## Ni2 Sc1 Y2 in #12
r2SCAN results
elastic stiffness C44: 31.4 GPa
elastic stiffness C55: 22.1 GPa
elastic stiffness C66: 34.9 GPa
elastic stiffness C15: 1.9 GPa
elastic stiffness C25: 2.6 GPa
elastic stiffness C35: -5.2 GPa

## Ba1 O8 Pt1 S2 in #12
r2SCAN results
elastic stiffness C44: 31.0 GPa
elastic stiffness C55: 14.4 GPa
elastic stiffness C66: 8.4 GPa
elastic stiffness C15: 3.2 GPa
elastic stiffness C25: -9.1 GPa
elastic stiffness C35: -10.5 GPa

## Cu2CdGeTe2Se2 in C2
r²SCAN+rVV10 results
elastic stiffness C11: 89.0 GPa
elastic stiffness C12: 50.5 GPa
elastic stiffness C13: 38.7 GPa
elastic stiffness C22: 81.0 GPa
elastic stiffness C23: 51.7 GPa
elastic stiffness C33: 91.0 GPa

## Cu4 Rh3 Ti4 in #71
r2SCAN results
elastic stiffness C11: 251 GPa
elastic stiffness C12: 169 GPa
elastic stiffness C13: 115 GPa
elastic stiffness C22: 229 GPa
elastic stiffness C23: 151 GPa
elastic stiffness C33: 280 GPa

## Ag3 Sc2 Te6 Y1 in #12
r²SCAN+rVV10 results
elastic stiffness C44: 11.4 GPa
elastic stiffness C55: 12.2 GPa
elastic stiffness C66: 28.9 GPa
elastic stiffness C15: -4.6 GPa
elastic stiffness C25: 3.8 GPa
elastic stiffness C35: -0.8 GPa

## B24 Ca3 Y1 in #65
r2SCAN results
elastic stiffness C44: 228 GPa
elastic stiffness C55: 45.8 GPa
elastic stiffness C66: 45.5 GPa

## Ag4 Al1 In2 in #8
r2SCAN results
elastic stiffness C44: 20.3 GPa
elastic stiffness C55: 24.4 GPa
elastic stiffness C66: 7.5 GPa
elastic stiffness C15: -3.2 GPa
elastic stiffness C25: 4.1 GPa
elastic stiffness C35: 1.3 GPa

## Ba3AlN3 in P21/c
r2SCAN results
elastic stiffness C11: 82.5 GPa
elastic stiffness C12: 48.5 GPa
elastic stiffness C13: 55.0 GPa
elastic stiffness C22: 85.4 GPa
elastic stiffness C23: 44.4 GPa
elastic stiffness C33: 124 GPa

## C26H24MnN6O2S2 in P-1
r²SCAN+rVV10 results
elastic stiffness C44: 11.4 GPa
elastic stiffness C55: 7.0 GPa
elastic stiffness C66: 6.4 GPa
elastic stiffness C14: 0.6 GPa
elastic stiffness C15: 0.7 GPa
elastic stiffness C16: 1.1 GPa

## Co2 O9 Sr3 Ti1 in #5
r²SCAN+U results
elastic stiffness C46: -5.9 GPa

## BiHfTaO6 in P-31c
r2SCAN results
elastic stiffness C11: 301 GPa
elastic stiffness C12: 141 GPa
elastic stiffness C13: 99.3 GPa
elastic stiffness C33: 157 GPa
elastic stiffness C44: 72.5 GPa
elastic stiffness C15: 18.7 GPa

## Fe7 In1 N2 in #225
r2SCAN results
elastic stiffness C11: 316 GPa
elastic stiffness C12: 133 GPa
elastic stiffness C44: 66.8 GPa

## Ba1 Cs1 Nb1 S4 in #11
r²SCAN+rVV10 results
elastic stiffness C46: -2.5 GPa

## CoRuP2 in P21/m
r2SCAN results
elastic stiffness C46: -20.4 GPa

## TiAuGa in P63/mmc
r2SCAN results
elastic stiffness C11: 238 GPa
elastic stiffness C12: 126 GPa
elastic stiffness C13: 78.6 GPa
elastic stiffness C33: 182 GPa
elastic stiffness C44: 49.7 GPa

## Ir5 La8 Pt1 in #82
r2SCAN results
elastic stiffness C11: 112 GPa
elastic stiffness C12: 48.6 GPa
elastic stiffness C13: 50.0 GPa
elastic stiffness C33: 113 GPa
elastic stiffness C44: 13.8 GPa
elastic stiffness C66: 12.8 GPa

## Ba5 In2 P6 in #55
r²SCAN+rVV10 results
elastic stiffness C11: 99.7 GPa
elastic stiffness C12: 19.9 GPa
elastic stiffness C13: 22.9 GPa
elastic stiffness C22: 77.0 GPa
elastic stiffness C23: 29.0 GPa
elastic stiffness C33: 87.0 GPa

## Bi1 Ca1 Cr1 O5 in #14
r²SCAN+U results
elastic stiffness C11: 75.4 GPa
elastic stiffness C12: 29.6 GPa
elastic stiffness C13: 33.3 GPa
elastic stiffness C22: 115 GPa
elastic stiffness C23: 51.3 GPa
elastic stiffness C33: 101 GPa

## Fe1 Pt1 Sb4 in #10
r2SCAN results
elastic stiffness C11: 153 GPa
elastic stiffness C12: 95.3 GPa
elastic stiffness C13: 59.4 GPa
elastic stiffness C22: 103 GPa
elastic stiffness C23: 40.2 GPa
elastic stiffness C33: 237 GPa

## Cs4 Fe2 S5 in #2
r²SCAN+rVV10 results
elastic stiffness C45: 1.6 GPa
elastic stiffness C46: -4.0 GPa
elastic stiffness C56: 0.5 GPa

## Li2 Ni1 O2 in #164
r²SCAN+U results
elastic stiffness C11: 255 GPa
elastic stiffness C12: 90.8 GPa
elastic stiffness C13: 75.0 GPa
elastic stiffness C33: 188 GPa
elastic stiffness C44: 95.8 GPa
elastic stiffness C14: -14.8 GPa

## Ir1 Mg1 Si1 Zn1 in #186
r2SCAN results
elastic stiffness C11: 298 GPa
elastic stiffness C12: 153 GPa
elastic stiffness C13: 52.0 GPa
elastic stiffness C33: 207 GPa
elastic stiffness C44: 71.7 GPa

## Cu1 La1 O8 W2 in #2
r2SCAN results
elastic stiffness C11: 232 GPa
elastic stiffness C12: 88.9 GPa
elastic stiffness C13: 79.2 GPa
elastic stiffness C22: 156 GPa
elastic stiffness C23: 48.2 GPa
elastic stiffness C33: 116 GPa

## V4Pd5 in I4/mmm
r2SCAN results
elastic stiffness C11: 258 GPa
elastic stiffness C12: 100 GPa
elastic stiffness C13: 143 GPa
elastic stiffness C33: 201 GPa
elastic stiffness C44: 98.1 GPa
elastic stiffness C66: 62.5 GPa